Simulation summary

## hexagonal NbV₂ (space group P6₃/mmc)
DFT-r2SCAN results
states at the Fermi level per eV per atom of its element (Nb 4d): 0.47
states at the Fermi level per eV per atom of its element (V 3d): 0.80

## tetragonal ordered Hf₀.₅Ti₀.₅Mn (space group P4/mmm)
DFT-r2SCAN results
states at the Fermi level per eV per atom of its element (Hf 5d): 0.79
states at the Fermi level per eV per atom of its element (Ti 3d): 1.23
states at the Fermi level per eV per atom of its element (Mn 3d): 1.11

## Ti3IrC (space group Imma)
DFT-r2SCAN results
states at the Fermi level per eV per atom of its element (Ti 3d): 0.75
states at the Fermi level per eV per atom of its element (Ir 5d): 0.29
states at the Fermi level per eV per atom of its element (C 2p): 0.059

## monoclinic SrAg₃Ga₂ (space group C2/m)
DFT-r2SCAN results
states at the Fermi level per eV per atom of its element (Sr 4d): 0.51
states at the Fermi level per eV per atom of its element (Ag 4d): 0.069
states at the Fermi level per eV per atom of its element (Ga 4s): 0.044
states at the Fermi level per eV per atom of its element (Ga 4p): 0.71

## CaYZn10 (space group Pmmm)
DFT-r2SCAN results
states at the Fermi level per eV per atom of its element (Ca 3d): 0.50
states at the Fermi level per eV per atom of its element (Y 4d): 0.90
states at the Fermi level per eV per atom of its element (Zn 3d): 0.007

## hexagonal Mg₁₄ZnBi (space group P-6m2)
DFT-r2SCAN results
states at the Fermi level per eV per atom of its element (Zn 3d): 0.005
states at the Fermi level per eV per atom of its element (Bi 6s): 0.011
states at the Fermi level per eV per atom of its element (Bi 6p): 0.38

## tetragonal W₈Mn (space group I4/mmm)
DFT-r2SCAN results
states at the Fermi level per eV per atom of its element (W 5d): 0.39
states at the Fermi level per eV per atom of its element (Mn 3d): 0.67

## orthorhombic Sr₃Cu₉Ga₂ (space group Immm)
DFT-r2SCAN results
states at the Fermi level per eV per atom of its element (Sr 4d): 0.42
states at the Fermi level per eV per atom of its element (Cu 3d): 0.098
states at the Fermi level per eV per atom of its element (Ga 4s): 0.046
states at the Fermi level per eV per atom of its element (Ga 4p): 0.74

## BaPdGa (space group C2/m)
DFT-r2SCAN results
states at the Fermi level per eV per atom of its element (Ba 5d): 0.40
states at the Fermi level per eV per atom of its element (Pd 4d): 0.18
states at the Fermi level per eV per atom of its element (Ga 4s): 0.047
states at the Fermi level per eV per atom of its element (Ga 4p): 0.79

## monoclinic Sc₆Sb₂As₃Te (space group C2/m)
DFT-r2SCAN results
states at the Fermi level per eV per atom of its element (Te 5p): 0.059

## monoclinic Ni₂IrTe₆ (space group C2/m)
r2SCAN+rVV10 results
states at the Fermi level per eV per atom of its element (Ni 3d): 0.32
states at the Fermi level per eV per atom of its element (Ir 5d): 0.20
states at the Fermi level per eV per atom of its element (Te 5s): 0.016
states at the Fermi level per eV per atom of its element (Te 5p): 0.31

## cubic Mn₉Co₇ (space group Pm-3m)
DFT-r2SCAN results
states at the Fermi level per eV per atom of its element (Mn 3d): 0.46
states at the Fermi level per eV per atom of its element (Co 3d): 0.60

## tetragonal RuAgSn₄ (space group I4/mcm)
DFT-r2SCAN results
states at the Fermi level per eV per atom of its element (Ru 4d): 0.60
states at the Fermi level per eV per atom of its element (Ag 4d): 0.12
states at the Fermi level per eV per atom of its element (Sn 5s): 0.069
states at the Fermi level per eV per atom of its element (Sn 5p): 0.30

## orthorhombic AuGa (space group Pnma)
DFT-r2SCAN results
states at the Fermi level per eV per atom of its element (Au 5d): 0.073
states at the Fermi level per eV per atom of its element (Ga 4s): 0.11
states at the Fermi level per eV per atom of its element (Ga 4p): 0.23

## rhombohedral Sr₃Y₃ScTe₈ (space group R-3m)
r2SCAN+rVV10 results
states at the Fermi level per eV per atom of its element (Sr 4d): 0.30
states at the Fermi level per eV per atom of its element (Y 4d): 0.87
states at the Fermi level per eV per atom of its element (Sc 3d): 1.02
states at the Fermi level per eV per atom of its element (Te 5s): 0.003
states at the Fermi level per eV per atom of its element (Te 5p): 0.050

## Sc4NbGa3 (space group I4/mcm)
DFT-r2SCAN results
states at the Fermi level per eV per atom of its element (Sc 3d): 0.47
states at the Fermi level per eV per atom of its element (Nb 4d): 0.70
states at the Fermi level per eV per atom of its element (Ga 4s): 0.014
states at the Fermi level per eV per atom of its element (Ga 4p): 0.14